Calculated properties

According to a hydrogen-like model (on r²SCAN's band mass), interstitial Mg in Cu2In2SeS3 (space group C2) (remark: a hydrogen-like estimate) has an ionization energy of the deepest defect level, measured from the nearer band edge of 0.04 eV. According to r²SCAN+rVV10, against HSE06's band edges, a gallium dopant on a germanium site (GaGe) in germanium disulphide (space group No. 14) (remark: relaxed again to a c axis 15% shorter than its try's) has an ionization energy of the deepest defect level, measured from the nearer band edge of 0.98 eV and an acceptor ionization energy ΔE$_A$ from the valence band edge of 0.98 eV. At the a hydrogen-like model (on r²SCAN's band mass) level, beryllium in an interstitial position (Be$_{i}$) in LiNbO3-type zinc tin trioxide (space group No. 161) (remark: a hydrogen-like estimate) shows an ionization energy of the deepest defect level, measured from the nearer band edge of 0.05 eV. At the a hydrogen-like model (on r²SCAN's band mass) level, a boron dopant on a silicon site (BSi) in ZnBeSi$_2$As$_4$ (space group No. 82) (remark: a hydrogen-like estimate) shows an ionization energy of the deepest defect level, measured from the nearer band edge of 0.05 eV and an acceptor ionization energy ΔE$_A$ from the valence band edge of 0.05 eV.